1. rhombohedral IrAuSe2 (R-3m): r2SCAN shifted to the HSE06 gap refractive index at 589 nm (E ⊥ c) 3.68, index of refraction along c at a wavelength of 589 nm 4.49
2. monoclinic GaAg2Y8 (C2/m): r2SCAN min. internuclear distance 2.857 Å
3. trigonal NpInBaBr6 (P-31c): r2SCAN+U energy above hull (E_hull) 71 meV atom⁻¹, ρ 4.32 g cm⁻³
4. Sr6SiGeO2 (P4/mmm): SevenNet-l3i5 (machine-learned potential) ΔE_f -1.36 eV atom⁻¹
5. cubic Al3CdN (Pm-3m): MACE-MPA-0 (machine-learned potential) (remark: doubtful: the cell is unstable against strain in DFT) aggregate compressional wave velocity V_P 6.991 km s⁻¹, polycrystalline transverse sound velocity 3.446 km s⁻¹, Debye temperature Θ_D from the average sound velocity 488.3 K
6. tetragonal CdNa2SiSe4 (I-42m), neutral Se self-interstitial (Se_i), 32-atom supercell: LDA computed largest eigenvalue gap in the neighborhood of the Fermi level 1.528 eV, computed occupied-unoccupied gap 1.528 eV
7. rhombohedral MoTa4Se10 (R3m): r2SCAN+rVV10 nearest-neighbour Mo–Se distance 2.55 Å, nearest-neighbour Ta–Se distance 2.59 Å
8. ZnGeO3 ilmenite: rMS-RPBEl mean atomic volume 10.2 Å³/atom